DFT results

| Compound | Symmetry | Case | Functional | Remark | Electron effective mass m* [m₀] |
|---|---|---|---|---|---|
| FeBi12O20 | I222 | - | r2SCAN+U | - | 27.00 |
| InPS4 | C2/m | - | r2SCAN+rVV10 | - | 0.64 |
| Ca(HF2)F | Cmce | - | r2SCAN | - | 0.59 |
| BaSrMnSe3 | Pnma | - | r2SCAN+rVV10 | - | 0.69 |
| Er2HoLi3Te6 | C2/m | - | r2SCAN+rVV10 | - | 0.39 |
| HgPtTaLi | F-43m | - | PBEsol | - | 2.06 |
| In3Ta3O12B2 | P-62m | - | r2SCAN | - | 0.71 |
| Ho2SmRb3Te6 | C2/m | - | r2SCAN+rVV10 | - | 0.48 |
| LiSiON | Pca2_1 | - | r2SCAN | - | 0.52 |
| cesium nonachlorodibismuthate | P-3m1 | - | r2SCAN+rVV10 | - | 0.65 |
| Fr2LiYI6 | Fm-3m | - | r2SCAN+rVV10 | - | 1.30 |
| C16H6Cl2N4 | P21/c | at 6 GPa | r2SCAN+D3(BJ) | - | 1.54 |
| GaRbAsH | P3m1 | - | r2SCAN | - | 0.10 |
| ordered Cs0.5Na0.5RuO4 | C2/m | - | r2SCAN | - | 10.00 |
| Zn2OF2 | Ibam | - | r2SCAN | - | 0.36 |
| MgPb2S2Se | P-3m1 | - | LDA (VWN) | doubtful: the gap is so narrow that the bands may be inverted | 0.25 |
| LiLa2NpS6 | P21/c | - | r2SCAN | - | 6.20 |
| ZrCu2TeSe2 | C2/m | - | r2SCAN | - | 0.71 |
| PuMgBa2S5 | Cmc2_1 | - | r2SCAN+rVV10 | - | 11.00 |
| Ba3O2Br2 | C2/m | - | r2SCAN+rVV10 | - | 0.91 |
| Ge3Cl2Br4 | P-3m1 | +3.6% biaxial strain in the (0001) plane | LDA | - | 0.46 |
| CsRhH4 | C2/c | - | r2SCAN | - | 0.64 |
| Au2ZnF8 | P2_1/c | - | r2SCAN | - | 1.70 |
| Pb2ZrTiO6 | Fm-3m | - | r2SCAN+rVV10 | - | 0.77 |
| Y2Sr2O5 | C2/m | - | r2SCAN | doubtful: two programs disagree under PBEsol | 0.74 |
| BiCaO3 | R3 | - | r2SCAN | - | 5.00 |
| lead chromate | Pnma | - | r2SCAN | - | 1.20 |
| Mg4Ag3KF12 | Im-3 | - | r2SCAN | - | 0.55 |
| ZnCs2ClI3 | Immm | - | HSE06 | - | 0.47 |
| ordered NiPSe1.5S1.5 | P1 | - | r2SCAN+rVV10 | - | 2.90 |
| Na2KBP2 | I4/mmm | - | TASK | - | 0.71 |
| Cd4Zn2Se3Te3 | Cm | - | r2SCAN | - | 0.10 |